Simulation summary

Formula  Symmetry  Functional  Superconducting temperature at other mu star (0.10) [K]  Superconducting temperature at other mu star (0.16) [K]
LaPd2Ge2  I4/mmm, #139  r2SCAN  3.0  1.5
Pd2PtAg  Cmmm, #65  r2SCAN  0.00  0.00
LaOsSi3  I4mm, #107  r2SCAN  3.2  1.1
Ti3AlC2  P6_3/mmc, #194  r2SCAN  0.00  0.00
Pt5ZnP  P4/mmm  r2SCAN  0.00  0.00
CrB4  Pnnm  r2SCAN  0.00  0.00
BaNi2Ge  Pmmn, #59  r2SCAN  0.00  0.00
Sc4HfN4  R-3m, #166  PBEsol + spin-orbit coupling  0.57  0.00
LaRhGe2  Cmcm, #63  r2SCAN  2.7  1.1
CaRu2Ge2  I4/mmm, #139  r2SCAN  0.00  0.00
PtSi  I4/mcm, #140  r2SCAN  0.00  0.00
Sr3Pd2P4  C2/m, #12  r2SCAN  5.3  2.7